{"formula": "As2Fe2O7", "sg": "P2_1/c", "xc": "HISS", "remark": "another spin order may be lower", "total magnetic moment [μB per formula unit]": 8.00}
{"formula": "Fe6PtAu", "sg": "P4/mmm", "xc": "vdW-DF-cx", "remark": "another spin order may be lower", "total magnetic moment [μB per formula unit]": 16.18}
{"formula": "PdPtS2", "sg": "Pmmm", "xc": "r2SCAN", "total magnetic moment [μB per formula unit]": 0.00}
{"formula": "UNi5Al2", "sg": "I4/mmm", "xc": "r2SCAN", "remark": "another spin order may be lower", "total magnetic moment [μB per formula unit]": 1.86}
{"formula": "PuRuB4", "sg": "Cmmm", "xc": "r2SCAN", "remark": "not the ground state", "total magnetic moment [μB per formula unit]": 4.74}
{"formula": "LiSb", "sg": "P4/mmm", "xc": "r2SCAN+rVV10", "total magnetic moment [μB per formula unit]": 0.00}
{"formula": "CoFeNi4Pt6", "sg": "I4/mmm", "xc": "PBE", "remark": "another spin order may be lower", "total magnetic moment [μB per formula unit]": 9.49}
{"formula": "Fe5CoGa2", "sg": "Pn-3m", "xc": "r2SCAN", "total magnetic moment [μB per formula unit]": 14.22}